DFT results

When tetragonal Hg2SiTe4 (I-4) is calculated with r2SCAN+rVV10, the unit cell volume (14 atoms) is 448.6 Å³.
When MgY2HfO6 (R-3) is calculated with DFT (r2SCAN), the unit cell volume (hexagonal axes, 30 atoms) is 372.1 Å³.
When triclinic Sm2Hg2W3O12(SO4) (P1) is calculated with r2SCAN+rVV10, the unit cell volume (Z = 1) is 362.9 Å³.
When cubic Ti2MnRh (Fm-3m) is calculated with DFT (r2SCAN), the unit cell volume is 221.1 Å³ and the number of formula units Z is 4.
We ran PBEsol+D3 on orthorhombic Mg3HgTe2Se2 (Cmm2) and found that its unit cell volume is 465.0 Å³, its number of formula units Z is 2 and its volume per atom is 29.06 Å³.
When trigonal GeHf3C3Sn (P3m1) is calculated with PET-OMat-S (machine-learned potential), the unit cell volume is 145.6 Å³ and the number of atoms in the cell is 8.
We ran SevenNet-0 (machine-learned potential) on cubic NbMoCo4 (F-43m) and found that its unit cell volume is 299.5 Å³ and its number of atoms in the cell is 24.
When monoclinic In4AsP3S8Se8 (C2) is calculated with DFT (PBEsol), the unit cell volume is 1241 Å³, the number of atoms in the cell is 48 and the volume per atom is 25.85 Å³.
When trigonal ZnAg (P-3m1) is calculated with DFT (PBEsol), the unit cell volume (Z = 2) is 61.45 Å³.
When AuCuSn (Imm2) is calculated with DFT (PBEsol), the unit cell volume is 112.1 Å³, the number of atoms in the cell is 6 and the volume per atom is 18.68 Å³.
We ran DFT (r2SCAN) on tetragonal Ti2CrB2 (P4/mbm) and found that its unit cell volume is 107.6 Å³ and its number of formula units Z is 2.
When MnRh2Cd4 (P4/mmm) is calculated with DFT (r2SCAN), the unit cell volume (7 atoms) is 129.9 Å³.
When orthorhombic ordered Mg0.25Zn0.75O (Amm2) is calculated with rigid-ion Morse (force field), the unit cell volume is 188.3 Å³, the number of atoms in the cell is 16 and the volume per atom is 11.77 Å³.
We ran DFT (r2SCAN) on rhombohedral KYO2 (R-3m) and found that its unit cell volume (hexagonal axes, Z = 3) is 192.2 Å³ and its volume per atom is 16.02 Å³.
When cubic Ba2RuFeO6 (Fm-3m) is calculated with DFT (PBEsol), the unit cell volume is 502.1 Å³ and the number of formula units Z is 4.
When Pt4Ag (R-3m) is calculated with DFT (PBEsol), the unit cell volume (hexagonal axes) is 229.0 Å³ and the number of formula units Z is 3.
We ran r2SCAN+U on orthorhombic Y2Mo3O12 (Pbcn) and found that its unit cell volume is 1421 Å³, its number of atoms in the cell is 68 and its volume per atom is 20.89 Å³.
We ran r2SCAN+rVV10 on triclinic BiIn3Te6 (P-1) and found that its unit cell volume (20 atoms) is 724.2 Å³ and its volume per atom is 36.21 Å³.
When chalcopyrite CuGaS2 (I-42d) is calculated with PET-MAD-S 1.6 (machine-learned potential), the unit cell volume (16 atoms) is 298.3 Å³.
We ran DFT (r2SCAN) on monoclinic In4TeS3 (P21) and found that its unit cell volume is 440.0 Å³ and its number of formula units Z is 2.
We ran DFT (LDA) on tetragonal Cs2PbCl2Br2 (I4/mmm) and found that its unit cell volume (14 atoms) is 515.8 Å³.
We ran PET-OMat-S (machine-learned potential) on zinc-blende SiGe (F-43m) and found that its unit cell volume is 175.6 Å³ and its number of formula units Z is 4.
When tetragonal FePd2Ni (I4/mmm) is calculated with DFT (PBEsol), the unit cell volume (8 atoms) is 103.2 Å³ and the volume per atom is 12.90 Å³.
When NO3I (P212121) is calculated with r2SCAN+rVV10, the unit cell volume (Z = 4) is 367.4 Å³.
When tetragonal PbSi4C5 (I-4m2) is calculated with GFN1-xTB (tight binding), the unit cell volume is 245.4 Å³ and the number of formula units Z is 2.
We ran PET-MAD-S 1.6 (machine-learned potential) on orthorhombic Ba2MgAsSb (Cmc21) and found that its unit cell volume is 702.8 Å³ and its number of formula units Z is 4.
We ran DFT (PBEsol) on Mg3Zn2CdS3Se3 (Cm) and found that its unit cell volume (Z = 2) is 561.2 Å³.
When tetragonal Cr5Ge3 (I4/mcm) is calculated with DFT (PBEsol), the unit cell volume is 393.0 Å³ and the number of formula units Z is 4.
We ran DFT (PBEsol) on NbWTi2O8 (Pm) and found that its unit cell volume is 130.5 Å³ and its number of formula units Z is 1.
When orthorhombic SbAsP2 (P212121) is calculated with r2SCAN+rVV10, the unit cell volume (Z = 4) is 381.0 Å³.
We ran PET-OMat-S (machine-learned potential) on trigonal Ce2NAs (P3m1) and found that its unit cell volume (Z = 1) is 105.0 Å³.
When orthorhombic NiPt5 (Cmmm) is calculated with DFT (r2SCAN), the unit cell volume is 176.5 Å³, the number of atoms in the cell is 12 and the volume per atom is 14.71 Å³.